Calculated properties

HSE06 gives holes trapped by the film itself in a-SiO₂ (mean over sites) (remark: this method missed its lab check; a learned potential made the glass; HSE06 spreads holes too much in silica) a vertical transition level (+2 → +1) relative to the valence band maximum of 4.52 eV and a vertical trap depth below the conduction band edge for q = +2 → +1 of 2.96 eV. HSE06 predicts that substitutional niobium on the aluminum site (Nb_Al) in a-AlN (mean over sites) (remark: this method missed its lab check in oxides; a learned potential made the glass) has a vertical transition level (0 → +1) relative to the valence band maximum of 1.67 eV, a vertical trap depth below the conduction band edge for q = 0 → +1 of 1.85 eV, a vertical transition level (-1 → 0) relative to the valence band maximum of 2.32 eV and a vertical trap depth below the conduction band edge for q = -1 → 0 of 1.22 eV. HSE06 gives holes trapped by the film itself in a-WO₃ (mean over sites) (remark: this method missed its lab check; a learned potential made the glass; only 1 of 6 sites gave a value) a vertical transition level (+2 → +1) relative to the valence band maximum of 3.55 eV and a vertical trap depth below the conduction band edge for q = +2 → +1 of 0.05 eV. HSE06 predicts that substitutional sulfur on the tantalum site (S_Ta) in a-Ta₂O₅ (mean over sites) (remark: this method missed its lab check; a learned potential made the glass) has a vertical transition level (0 → -1) relative to the valence band maximum of 3.55 eV, a vertical trap depth below the conduction band edge for q = 0 → -1 of 1.34 eV, a vertical transition level (-1 → 0) relative to the valence band maximum of 0.32 eV and a vertical trap depth below the conduction band edge for q = -1 → 0 of 4.53 eV. HSE06 predicts that substitutional nitrogen on the oxygen site (N_O) in a-Al₂MgO₄ (mean over sites) (remark: this method missed its lab check; a learned potential made the glass) has a vertical transition level (0 → -1) relative to the valence band maximum of 3.75 eV, a vertical trap depth below the conduction band edge for q = 0 → -1 of 1.42 eV, a vertical transition level (-1 → 0) relative to the valence band maximum of 0.40 eV and a vertical trap depth below the conduction band edge for q = -1 → 0 of 4.74 eV. HSE06 predicts that substitutional vanadium on the hafnium site in a-Al₂HfO₅ (mean over sites) (remark: this method missed its lab check; a learned potential made the glass) has a vertical transition level (+1 → 0) relative to the valence band maximum of 3.36 eV, a vertical trap depth below the conduction band edge for q = +1 → 0 of 2.37 eV, a vertical transition level (0 → +1) relative to the valence band maximum of 0.49 eV, a vertical trap depth below the conduction band edge for q = 0 → +1 of 5.24 eV, a vertical transition level (0 → -1) relative to the valence band maximum of 4.29 eV and a vertical trap depth below the conduction band edge for q = 0 → -1 of 1.44 eV. HSE06 gives substitutional chlorine on the oxygen site (Cl_O) in a-ZrSiO₄ (mean over sites) (remark: this method missed its lab check; a learned potential made the glass) a vertical transition level (0 → +1) relative to the valence band maximum of 3.13 eV and a vertical trap depth below the conduction band edge for q = 0 → +1 of 2.48 eV. HSE06 predicts that a gallium vacancy defect (v_Ga) in a-InGaZnO₄ (mean over sites) (remark: this method missed its lab check; a learned potential made the glass; only 2 of 6 sites gave a value) has a vertical transition level (-3 → -2) relative to the valence band maximum of 0.71 eV and a vertical trap depth below the conduction band edge for q = -3 → -2 of 2.03 eV.